Rb4SnO4 (P21/c) (start: r²SCAN) was studied in GW (G0W0@r²SCAN), where its calculated band gap equals 4.77 eV.

Within r2SCAN meta-GGA, CoNiGe$_2$Si$_2$ (R3m, #160) (pressure: 2.5 GPa) is found to have a calculated band gap of 0.00 eV.

BaSiF$_6$ (Fm$\bar{3}$m, #225) was studied in HSE06 hybrid DFT, where its calculated band gap equals 9.03 eV.

SrTeF$_6$ (C2/m, #12) was studied in DD-RSH-CAM, where its calculated band gap equals 8.76 eV.

BeCdSn2As4 (I-4) was studied in Hartree-Fock, where its calculated band gap equals 6.12 eV.

Within r²SCAN+U, BaVF$_6$ (P$\bar{1}$, #2) is found to have a calculated band gap of 1.34 eV.

Within HSE06 hybrid DFT, Sr$_2$PaN$_3$ (Fddd, #70) is found to have a calculated band gap of 2.35 eV.

Within HSE06 hybrid DFT, Tl$_2$AgAuTe$_2$ (P$\bar{6}$m2, #187) is found to have a calculated band gap of 0.00 eV.

Within HSE06 hybrid DFT, Mg$_2$HfO$_4$ (P4$_1$22, #91) is found to have a calculated band gap of 6.52 eV.

Within rSCAN, Al (Im-3m) is found to have a calculated band gap of 0.00 eV. As measured, Al (phase not stated) has a band gap of 0 eV (a metal, no gap).

BaNiZnAs2 (I-4m2) was studied in HSE06 hybrid DFT, where its calculated band gap equals 0.00 eV.

La$_2$Pd$_3$AgGa$_4$ (P$\bar{4}$m2, #115) was studied in r2SCAN meta-GGA, where its calculated band gap equals 0.00 eV.

Within HSE06 hybrid DFT, BaSn$_2$F$_{11}$ (Cmmm, #65) is found to have a calculated band gap of 4.41 eV.

Within LC-ωPBE, Cd$_2$Hg$_2$ZnSe$_5$ (Cm, #8) (biaxially strained by -0.75% in the (001) plane) is found to have a calculated band gap of 5.36 eV.

LaHg$_3$Al (I4mm, #107) (biaxially strained by +1% in the (001) plane) was studied in r²SCAN+SOC, where its calculated band gap equals 0.00 eV.

Rb$_2$AgCoO$_4$ (Amm2, #38) was studied in HSE06 hybrid DFT, where its calculated band gap equals 2.78 eV.